DFT results

- ordered Sr0.5Ca3.5Mn3FeO12 (Amm2): r2SCAN+U site-projected magnetic moment of Fe 3.43 Bohr magnetons
- Sr3HfRuO7 (I4mm): r2SCAN meta-GGA site-projected magnetic moment of Ru 1.19 Bohr magnetons
- Fr2PuF6 (P-3m1): r2SCAN+U site-projected magnetic moment of Pu 3.51 Bohr magnetons
- RbCe2Br8 (P-1): r2SCAN+U site-projected magnetic moment of Ce 0.58 Bohr magnetons
- Na2SrVO(PO4)2 (Pnma): r2SCAN+U site-projected magnetic moment of V 0.73 Bohr magnetons
- Ba6RuAu (R-3): r2SCAN meta-GGA site-projected magnetic moment of Ru 0.10 Bohr magnetons
- Ti2CoB2 (Cmmm): r2SCAN meta-GGA site-projected magnetic moment of Ti -0.04 Bohr magnetons, site-projected magnetic moment of Co 1.36 Bohr magnetons
- AmIBr (Pnma): r2SCAN+rVV10 site-projected magnetic moment of Am 6.68 Bohr magnetons, site-projected magnetic moment of I -0.03 Bohr magnetons
- Sc6Zn2CN (Fm-3m): r2SCAN meta-GGA site-projected magnetic moment of Sc 0.06 Bohr magnetons, site-projected magnetic moment of Zn 0.07 Bohr magnetons
- Ce2UNpN6 (P21/c): r2SCAN meta-GGA site-projected magnetic moment of Ce 0.78 Bohr magnetons, site-projected magnetic moment of U 0.13 Bohr magnetons, site-projected magnetic moment of Np 1.21 Bohr magnetons
- Na5MnS4 (Pmmn): r2SCAN meta-GGA site-projected magnetic moment of Mn 3.58 Bohr magnetons
- TlCuMnCl5 (C2/c): r2SCAN+U+rVV10 site-projected magnetic moment of Cu -0.52 Bohr magnetons, site-projected magnetic moment of Mn 4.36 Bohr magnetons
- Ni12IrCu3 (P4/mmm): r2SCAN meta-GGA site-projected magnetic moment of Ir 0.79 Bohr magnetons
- NaEuMnH6 (F-43m): r2SCAN meta-GGA site-projected magnetic moment of Eu 6.61 Bohr magnetons, site-projected magnetic moment of Mn -1.40 Bohr magnetons
- Mg30NiFeO32 (P4/mmm): r2SCAN+U site-projected magnetic moment of Ni -1.69 Bohr magnetons, site-projected magnetic moment of Fe 3.44 Bohr magnetons
- Cs2InPuCl6 (P21/c): r2SCAN+U site-projected magnetic moment of Pu 4.72 Bohr magnetons
- EuPdCd (Pnma): r2SCAN meta-GGA site-projected magnetic moment of Eu 6.81 Bohr magnetons, site-projected magnetic moment of Pd -0.04 Bohr magnetons
- Ag6AlF12 (R-3): r2SCAN meta-GGA site-projected magnetic moment of Ag 0.32 Bohr magnetons
- LuNpO4 (R-3m): r2SCAN meta-GGA site-projected magnetic moment of Np 1.81 Bohr magnetons
- Ni8Rh6Zn (P-1): r2SCAN meta-GGA site-projected magnetic moment of Zn -0.03 Bohr magnetons
- Fe5Ni2Ir (I4/mmm): r2SCAN meta-GGA site-projected magnetic moment of Ni 0.89 Bohr magnetons, site-projected magnetic moment of Ir 0.81 Bohr magnetons
- FeIrTe4 (P21/c): r2SCAN meta-GGA site-projected magnetic moment of Ir 0.07 Bohr magnetons, site-projected magnetic moment of Fe 2.83 Bohr magnetons
- VCo2Ni5 (Fmm2): r2SCAN meta-GGA site-projected magnetic moment of V -0.86 Bohr magnetons, site-projected magnetic moment of Co 1.96 Bohr magnetons
- La2Y2Ge2O (I4/mmm): r2SCAN meta-GGA site-projected magnetic moment of La 0.20 Bohr magnetons, site-projected magnetic moment of Y 0.03 Bohr magnetons, site-projected magnetic moment of Ge -0.04 Bohr magnetons
- EuIn4 (C2/m): r2SCAN meta-GGA site-projected magnetic moment of Eu 6.93 Bohr magnetons
- Ca2MnCl6 (Pnnm): r2SCAN+U+rVV10 site-projected magnetic moment of Mn 4.50 Bohr magnetons
- Fe3Co3Si2 (Pmmm): r2SCAN meta-GGA site-projected magnetic moment of Si -0.07 Bohr magnetons
- MnCo2Ni8 (C2/m): r2SCAN meta-GGA site-projected magnetic moment of Mn 3.51 Bohr magnetons, site-projected magnetic moment of Co 2.05 Bohr magnetons
- Ti8NiSn2 (Cm): r2SCAN meta-GGA site-projected magnetic moment of Ni -0.04 Bohr magnetons